DFT results

Calculations on Mn2Cu3Ni3 (P-4m2) with DFT-LDA yield a conventional cell volume of 86.66 Å³ and a number of atoms in the cell of 8. With rev-vdW-DF2, we obtain for Cd2SSe (P4/nmm) a unit cell volume of 174.5 Å³ and a number of formula units Z of 2. Calculations on RaTa7O9 (P4/mmm) with r²SCAN yield a unit cell volume (Z = 1) of 220.1 Å³. Calculations on RhPt3Sb4 (P-3m1) with r²SCAN yield a unit cell volume (8 atoms) of 163.2 Å³. Calculations on HgBi2 (P-3m1) with r²SCAN+rVV10 yield a unit-cell volume (Z = 1) of 95.97 Å³. Calculations on ZrRuCoP2 (I-4m2) with r²SCAN yield a volume of the unit cell (10 atoms) of 135.9 Å³. Calculations on rock-salt NaF with SCAN+rVV10 yield a unit cell volume of 93.70 Å³, a number of formula units Z of 4 and a volume per atom of 11.71 Å³. With HSE06+D3(BJ), we obtain for Sn3S5Se (P3m1) a unit cell volume of 194.9 Å³, a number of atoms in the cell of 9 and a volume per atom of 21.66 Å³. Calculations on α-PbO2 (Pbcn) with HSE yield a unit cell volume of 162.0 Å³ and a number of formula units Z of 4. With r²SCAN+rVV10, we obtain for Ca2ThHfAs4 (P2/m) a unit cell volume of 199.4 Å³ and a number of atoms in the cell of 8. With r²SCAN, we obtain for Sr4In2C (I4_1/amd) a unit cell volume (28 atoms) of 898.9 Å³. With PBE+U, we obtain for Tl2CuVO4 (P2_1) a volume of the unit cell (Z = 2) of 316.0 Å³. With r²SCAN+rVV10, we obtain for NaTlPu2Cl8 (P2/m) a unit cell volume (12 atoms) of 362.8 Å³. With SevenNet-0 (machine-learned potential), we obtain for AuSn2 (Fm-3m) a unit cell volume (12 atoms) of 317.9 Å³. With BEEF-vdW, we obtain for CsHS3 (P2_1) a conventional cell volume (10 atoms) of 305.8 Å³. Calculations on Cd3Se2S (Imm2) with Stillinger-Weber (force field) yield a unit cell volume of 320.4 Å³, a number of atoms in the cell of 12 and a volume per atom of 26.70 Å³. With DFT-LDA, we obtain for ZrTiPt (I4mm) a unit cell volume (6 atoms) of 101.9 Å³. Calculations on LiGeS (R-3m) with HSE yield a volume of the unit cell (hexagonal axes) of 363.1 Å³, a number of atoms in the cell of 18 and a volume per atom of 20.17 Å³. Calculations on Ti4Si3Ge (P2/m) with SevenNet-l3i5 (machine-learned potential) (remark: doubtful) yield a volume of the conventional unit cell of 119.9 Å³ and a number of atoms in the cell of 8. Calculations on Bi2AlSbTe6 (Pm) with rVV10 yield a unit cell volume (Z = 1) of 337.0 Å³ and a volume per atom of 33.70 Å³. Calculations on TbCrMn11 (Imm2) with GGA-PBE yield a unit cell volume of 321.4 Å³ and a number of formula units Z of 2. Calculations on Ti2SnS4Te2 (Cm) with r²SCAN+D3(BJ) yield a volume of the unit cell of 440.2 Å³ and a number of atoms in the cell of 18. Calculations on NiPdS2 (P4_2/m) with GGA-PBE yield a cell volume (Z = 4) of 259.5 Å³. Calculations on SrAg5Se4 (Immm) with PET-OMat-S (machine-learned potential) yield a cell volume (Z = 2) of 494.0 Å³.